Computed values

Ac2PH2Br (P-3m1, #164), point defect V_Ac (q = 0), 24-atom cell; r2SCAN; average outward relaxation of the first-neighbor shell around the defect: -0.041 Å; greatest distance moved by any host atom: 1.844 Å
BaIn2Sb (P4mm, #99), point defect Sb_In (q = 0), 32-atom cell; r2SCAN; average outward relaxation of the first-neighbor shell around the defect: 0.089 Å; greatest distance moved by any host atom: 0.285 Å